{"formula": "TlVCl₃", "sg": "P6₃/mmc", "xc": "r2SCAN+U", "volume of the unit cell [Å³]": 253.2, "number of formula units Z": 2}
{"formula": "KIn₂Se₂", "sg": "R3̄m", "xc": "r2SCAN+rVV10", "unit cell volume (hexagonal axes) [Å³]": 482.1, "number of atoms in the cell": 15, "volume per atom [Å³]": 32.14}
{"formula": "Rh₄GaGeAs₂", "sg": "P1", "xc": "r2SCAN+rVV10", "unit-cell volume [Å³]": 120.8, "number of atoms in the cell": 8, "volume per atom [Å³]": 15.10}
{"formula": "TiAlO₃", "sg": "R32", "xc": "DFT (PBEsol)", "conventional cell volume (hexagonal axes, 30 atoms) [Å³]": 282.7}
{"formula": "Ag₃NbS₄", "sg": "P4̄3m", "xc": "r2SCAN meta-GGA", "cell volume (8 atoms) [Å³]": 220.8}
{"formula": "ZnTe", "sg": "P6422", "xc": "r2SCAN meta-GGA", "unit-cell volume (6 atoms) [Å³]": 154.0}
{"formula": "FrLiAt₂", "sg": "P4/nmm", "xc": "r2SCAN+rVV10", "volume of the conventional unit cell [Å³]": 358.2, "number of atoms in the cell": 8}
{"formula": "LiY₈Cu₃P₄O₈", "sg": "P3̄m1", "xc": "r2SCAN meta-GGA", "unit cell volume (Z = 2) [Å³]": 734.4, "volume per atom [Å³]": 15.30}
{"formula": "Eu₈(CN)(CN₂)₃I₉", "sg": "P3m1", "xc": "r2SCAN+rVV10", "unit-cell volume (Z = 1) [Å³]": 738.1, "volume per atom [Å³]": 26.36}
{"formula": "EuB₂C₂", "sg": "I4/mcm", "xc": "DFT (PBE)", "unit cell volume [Å³]": 222.8, "number of atoms in the cell": 20, "volume per atom [Å³]": 11.14}
{"formula": "ScMoN₃", "sg": "Ama2", "xc": "r2SCAN meta-GGA", "unit cell volume [Å³]": 261.7, "number of formula units Z": 4}
{"formula": "Sr₂PtAuIn₁₂", "sg": "I4/mmm", "xc": "HSE06 hybrid DFT", "volume of the conventional unit cell [Å³]": 847.5, "number of formula units Z": 2}
{"formula": "KCu₂Se₂", "sg": "C2/m", "xc": "r2SCAN+rVV10", "unit-cell volume [Å³]": 471.8, "number of atoms in the cell": 20}
{"formula": "PbSiC₂", "sg": "P3m1", "xc": "MACE-MPA-0 (machine-learned potential)", "volume of the conventional unit cell [Å³]": 116.3, "number of formula units Z": 2}
{"formula": "ordered Zn₀.₅Hg₀.₅S", "sg": "Cm", "xc": "Stillinger-Weber (force field)", "unit-cell volume [Å³]": 535.9, "number of atoms in the cell": 24, "volume per atom [Å³]": 22.33}
{"formula": "VSnAs₂", "sg": "Pmmn", "xc": "r2SCAN+rVV10", "unit cell volume [Å³]": 1598, "number of formula units Z": 20, "volume per atom [Å³]": 19.97}
{"formula": "Sr₅GdYAl(BNO₂)(BO₃)₅", "sg": "P1", "xc": "r2SCAN meta-GGA", "volume of the unit cell (32 atoms) [Å³]": 383.4}
{"formula": "Ru₄IrRhCo₈", "sg": "Pm", "xc": "SevenNet-0 (machine-learned potential)", "volume of the unit cell [Å³]": 174.6, "number of formula units Z": 1}
{"formula": "Be₃N₂ (beryllium nitride)", "sg": "Cmc2₁", "xc": "r2SCANh", "conventional cell volume (Z = 4) [Å³]": 208.0, "volume per atom [Å³]": 10.40}
{"formula": "ZrMoP", "sg": "P4/nmm", "xc": "r2SCAN meta-GGA", "conventional cell volume (6 atoms) [Å³]": 106.1, "volume per atom [Å³]": 17.69}
{"formula": "MgBi₂", "sg": "I4₁22", "xc": "r2SCAN+rVV10", "unit cell volume (Z = 4) [Å³]": 394.9, "volume per atom [Å³]": 32.91}
{"formula": "LiNbO3-type zinc metastannate", "sg": "R3c", "xc": "r2SCAN meta-GGA", "unit cell volume (hexagonal axes) [Å³]": 337.2, "number of formula units Z": 6}
{"formula": "PdSn2", "sg": "I4/mcm", "xc": "r2SCAN meta-GGA", "volume of the unit cell (Z = 4) [Å³]": 252.9}
{"formula": "G-phase Ti₆Co₇Al₁₆", "xc": "DFT (PBE)", "volume of the conventional unit cell [Å³]": 1631, "number of formula units Z": 4}
{"formula": "In₃GaSn", "sg": "P2₁/m", "xc": "r2SCAN meta-GGA", "unit cell volume (Z = 2) [Å³]": 252.9}
{"formula": "B1 zirconium monocarbide", "xc": "r2SCAN meta-GGA", "unit cell volume [Å³]": 104.7, "number of formula units Z": 4}
{"formula": "K₂HfS₃", "sg": "Cmc2₁", "xc": "DFT (PBE)", "unit-cell volume (Z = 4) [Å³]": 708.7}
{"formula": "Ba₂Cu₂CoO₂S₂", "sg": "I4/mmm", "xc": "DFT (PBEsol)", "cell volume V [Å³]": 294.3, "number of atoms in the cell": 18}
{"formula": "GaB3As3Sb", "sg": "P3m1", "xc": "BLYP", "volume of the unit cell (Z = 1) [Å³]": 145.9}
{"formula": "InAl₅N₅As", "sg": "P3m1", "xc": "r2SCAN meta-GGA", "unit cell volume [Å³]": 153.7, "number of atoms in the cell": 12}
{"formula": "NiAs-type magnesium selenide", "xc": "DFT (PBEsol)", "cell volume V (4 atoms) [Å³]": 81.24, "volume per atom [Å³]": 20.31}
{"formula": "ordered Cs₀.₅K₀.₅BeBr₃", "sg": "Cm", "xc": "PBEsol+D3(BJ)", "unit cell volume (20 atoms) [Å³]": 559.4}